Simulation summary

DFT (r2SCAN) predicts that the (110) monoclinic In$_2$Mn$_3$Cl$_8$ surface (C2/m) has a surface energy σ of 0.15 J m⁻².

hybrid DFT (HSE06) gives the (010) monoclinic Ir$_5$Fe surface (Cm) (4.1 Å film) (remark: doubtful: it includes the strain energy of another functional's geometry) a surface energy σ of 2.90 J m⁻².

DFT (r2SCAN) predicts that the (010) surface of Au3In (Pmmn) (ending in half a plane of Au over AuIn) has a surface energy σ of 0.72 J m⁻².

DFT (r2SCAN) predicts that the (100) fcc metallic silver surface (terminated by Ag over Ag) has a surface energy σ of 1.01 J m⁻². When Ag (Fm-3m) is measured, the mean surface energy is 1.12 J/m² (at the melting point).

r2SCAN+rVV10 gives the (10$\bar{1}$0) surface plane of cinnabar (mercury(II) sulfide) (terminated by a half-occupied layer of S over Hg) a surface energy σ of 0.33 J m⁻².

r2SCAN+rVV10 gives the (12$\bar{3}$2) surface plane of rhombohedral NOF$_3$ (trifluoroamine oxide) (R3m) (remark: perhaps lowered by a distortion) a surface energy σ of 0.07 J m⁻².

DFT (PBEsol) gives the (01-12) surface of Y2Cu3Zn8Ga6 (R-3m) a surface energy σ of 1.14 J m⁻².

DFT (r2SCAN) predicts that the (110) cubic In$_2$LiS$_4$ surface (Fd$\bar{3}$m) has a surface energy σ of 0.14 J m⁻².

r2SCAN+rVV10 gives the (101) tetragonal MnBaSb$_2$ surface (I4/mmm) (terminated by a half-occupied layer of Sb over Sb and Mn) a surface energy σ of 0.78 J m⁻².

DFT (r2SCAN) gives the (100) cubic ZnRhRuTa surface (F$\bar{4}$3m) (terminated by a half-occupied layer of TaZn over RuRh) a surface energy σ of 3.11 J m⁻².

DFT (r2SCAN) gives the (110) cubic Mg$_3$B$_7$O$_{13}$Cl surface (F$\bar{4}$3c) a surface energy σ of 1.18 J m⁻².

DFT (r2SCAN) predicts that the (001) monoclinic Pd$_2$RhSc$_8$ surface (C2/m) (terminated by Sc over ScPd) has a surface energy σ of 1.50 J m⁻².

RPBE gives the (110) tetragonal In$_3$BiTe$_2$ surface (I4/mmm) a surface energy σ of 0.11 J m⁻².

DFT (r2SCAN) predicts that the (111) tetragonal RhFeMn$_6$ surface (P4/mmm) has a surface energy σ of 2.06 J m⁻².

DFT (r2SCAN) gives the (0001) surface of ScHf3 (P63/mmc) a surface energy σ of 1.85 J m⁻².

DFT (r2SCAN) predicts that the (010) orthorhombic ordered In$_{0.5}$Ga$_{0.5}$F$_2$ surface (Pnma) has a surface energy σ of 0.15 J m⁻².

DFT (r2SCAN) predicts that the (001) tetragonal BeCu$_2$GeS$_4$ surface (I$\bar{4}$2m) has a surface energy σ of 0.65 J m⁻².

DFT (r2SCAN) gives the (110) orthorhombic AuK$_3$Ge$_4$ surface (Pmmn) (remark: may be polar) a surface energy σ of 0.33 J m⁻².

r2SCAN+rVV10 predicts that the (112) tetragonal Al$_3$CuPN$_5$ surface (P$\bar{4}$2$_1$m) (remark: may be polar) has a surface energy σ of 2.87 J m⁻².

DFT (r2SCAN) gives the (001) monoclinic Pd$_{13}$Co$_2$Ti$_5$ surface (C2/m) a surface energy σ of 1.65 J m⁻².

r2SCAN+rVV10 gives the (10$\bar{1}$1) trigonal As$_5$Te$_4$ surface (P$\bar{3}$m1) a surface energy σ of 0.33 J m⁻².

r2SCAN+U gives the (121) perovskite dysprosium ferrite surface (terminated by O over 2 O, O and O) a surface energy σ of 1.38 J m⁻².

DFT (r2SCAN) predicts that the (0001) surface of Ba2CaPt7B2 (R-3m) (ending in half a plane of Pt over Ba) has a surface energy σ of 0.84 J m⁻².

DFT (r2SCAN) predicts that the (212) surface of Ti7AgAl24 (P4/mmm) has a surface energy σ of 1.66 J m⁻².